DFT-r2SCAN predicts that tetragonal Rb2TlNpO6 in #139 has an EFG V_zz (Np) of -31.3 ×10²¹ V/m² and an EFG asymmetry parameter η at the Np site of 0.00.
derived from HSE06, and from the study of self-trapping (r2SCAN, with the carrier's self-interaction removed), with any spin-orbit correction gives Na8Al6HSi6O26Br in P1 a calculated bandgap with any SOC correction, minus the depth of the hole polaron level of 1.16 eV.
DFT-r2SCAN predicts that full-Heusler MnCo2Al (+1.5% biaxial strain in the (001) plane, other dimensions held) has a DOS within ~0.2 eV of E_F of 0.781 states/eV per atom, a Fermi-surface average of v_F of 2.645 10⁵ m/s, a DOS spin polarization near E_F of -24.89 % and a maximum spin magnetic moment on a single atom of 3.199 μ_B.
HSE06 with spin–orbit coupling gives orthorhombic PdGeS in #29 a 300 K thermoelectric power (TEP) without doping of -343 uV/K, a 600 K thermoelectric power (TEP) without doping of -198 uV/K and a 900 K thermoelectric power (TEP) without doping of -143 uV/K.
DFT-r2SCAN predicts that tetragonal La2MnIr3As4 in #115 has a net magnetization of 0.00 μB/atom.
DFT-r2SCAN predicts that tetragonal Hf2TiPt in #123 has an interband ε_2 at 0.5 eV of 67, an interband ε_2 at 0.75 eV of 51, an interband ε_2 at 1 eV of 33, an interband ε_2 at 1.25 eV of 34, an interband ε_2 at 1.5 eV of 32 and an interband ε_2 at 2 eV of 24.
rev-vdW-DF2 predicts that hexagonal V2GeN in #194 (on the lattice of Ti2GeN) has a DOS within ~0.2 eV of E_F of 1.023 states/eV per atom.
r2SCAN with spin–orbit coupling predicts that p-type carriers in orthorhombic ZnSiN2 has a maximum power factor per unit relaxation time (PF/τ) at room temperature of 31 ×10¹⁰ W/(m K² s), a maximum power factor per unit relaxation time (PF/τ) at 600 K of 57 ×10¹⁰ W/(m K² s) and a maximum power factor per unit relaxation time (PF/τ) at 900 K of 65 ×10¹⁰ W/(m K² s).
r2SCAN+rVV10 gives monoclinic SrGeS3 in #14 a G-modulus of 17 GPa and a tensile modulus of 43 GPa.
HSE06 with spin–orbit coupling gives negative charge carriers (e⁻) in rhombohedral Sb2TeSe2 in #160 a maximum PF/τ at room temperature with a Seebeck coefficient of at least 100 μV/K in magnitude of 1.8 ×10¹⁰ W/(m K² s) and a maximum PF/τ at 600 K with a Seebeck coefficient of at least 100 μV/K in magnitude of 8.3 ×10¹⁰ W/(m K² s).
r2SCAN+U and HSE06 predicts that triclinic MgSc2VO6 in #1 (remark: signs depend on the cell's orientation) has a piezoelectric tensor component e31 of 0.92 C m⁻², a piezoelectric tensor component e32 of 0.76 C m⁻², a piezoelectric tensor component e33 of 1.47 C m⁻², a piezoelectric tensor component e34 of -0.20 C m⁻², a piezoelectric tensor component e35 of -0.29 C m⁻² and a piezoelectric tensor component e36 of -0.25 C m⁻².
B3LYP predicts that Cs2ZnGe3S8 in P21/c (on the r2SCAN+rVV10 structure) (remark: it relaxed far from the starting structure) has a calculated E_g^dir of 3.58 eV.